Calculated properties

r2SCAN+SOC gives C18H15AlCl3P in P-1 a valence spin splitting of 0.00 meV, a valence spin splitting coefficient α of 0.00 eV Å, a conduction spin splitting of 0.00 meV and a conduction spin splitting coefficient α of 0.00 eV Å.